DFT results

A rhenium-on-hafnium substitution (Re_Hf) in non-crystalline Hf₁₆.₆₇Si₁₆.₆₇O₆₆.₆₇ (site-to-site average) was studied in HSE06 (remark: this method failed its lab check; a learned potential made the glass), where its effective correlation energy U (charge +2) equals 1.05 eV, its effective correlation energy U (charge +1) equals 0.61 eV and its effective correlation energy U (charge 0) equals 1.26 eV.
Within HSE06, a cobalt-on-yttrium substitution (Co_Y) in non-crystalline Y₄₀O₆₀ (site-to-site average) (remark: this method failed its lab check; a learned potential made the glass) is found to have an effective correlation energy U (charge 0) of 1.23 eV and an effective correlation energy U (charge -1) of 2.25 eV.